First-principles data

| crystal | space group | system | functional | remark | result |
|---|---|---|---|---|---|
| CaMgTeSe (10-1) surface | P21/m, monoclinic | - | r2SCAN+rVV10 | - | surface energy 0.4 J/m² |
| CsNa2ScCl6 | R3 | - | HSE06 | - | volume 29 Å³ per atom |
| Cs2SF4Cl2 | I4/m | on the lattice of Cs2SeF4Cl2 | PBEsol | without LO-TO splitting | highest zone-center phonon frequency 480 cm⁻¹ |
| BAsH5Br | Cmc21, orthorhombic | - | MS0 | - | calculated band gap 5.4 eV |
| Rb2PtBr4 | I4/mmm, tetragonal | - | r2SCAN+rVV10 | - | energy above hull 48 meV/atom; cohesive energy 3.24 eV/atom; density 4.54 g/cm³; formation energy with spin-orbit coupling -1.268 eV/atom |
| CdBeSe2 | Cm, monoclinic | - | r²SCAN | - | bulk over shear modulus 2.19; longitudinal sound speed 4.40 km/s; transverse sound speed 2.34 km/s; mean sound speed 2.61 km/s; Debye temperature 277 K; minimum lattice thermal conductivity 0.64 W/(m K) |
| In(TeO3)Br | P21/c, monoclinic | - | r2SCAN and r2SCAN+rVV10 | - | electronic permittivity 4.37; ionic permittivity 8.93; refractive index 2.09; birefringence 0.227; reflectance below the gap 0.124; electronic polarisability 13.1 Å³ per formula unit |
| amorphous Si95H5 at 2.404 g/cm³ | - | - | r2SCAN+rVV10 | a learned potential made the glass | Cahill-Pohl minimum thermal conductivity at 300 K 1.1 W/(m K); Cahill-Pohl minimum thermal conductivity at high temperature 1.3 W/(m K); longitudinal speed of sound 7.87 km/s; transverse speed of sound 4.41 km/s |
| InCrI6 | C2 | - | r2SCAN+U+rVV10 | - | hole density of states mass 1.7 m_e; effective density of valence states at 300 K 5.8e+19 per cm³; distance to the next valence band of its spin 0.02 eV |
| gamma-indium monoselenide | R3m, rhombohedral | substitutional gold impurity at the indium site (site 2 of 2), 1 in 14 | r2SCAN+rVV10 | - | lattice constant a 4.051 Å; lattice constant c 24.77 Å; mean distance from the doped site to its 4 nearest neighbours 2.576 Å; change in volume per atom -0.673 % |
| Ca2AlSi | Amm2, orthorhombic | - | SCAN | - | density of states within about 0.2 eV of the Fermi level 0.300 states/eV per atom; mean Fermi velocity 4.465 10⁵ m/s |
| Cd2Zn5S5Te2 | R3m, rhombohedral | - | PBEsol | - | formation energy -0.6 eV per atom |